Computed values

CaLaPd in I4mm, La 3d core electrons, reference: fcc lanthanum, in space group 225 by r²SCAN → initial-state core-level shift 0.25 eV